Simulation summary

We ran SevenNet-l3i5 (machine-learned potential) on ordered Al<sub>0.5</sub>Ga<sub>0.5</sub>Sb in P4/mmm and found that its cell volume (4 atoms) is 95.37 Å³.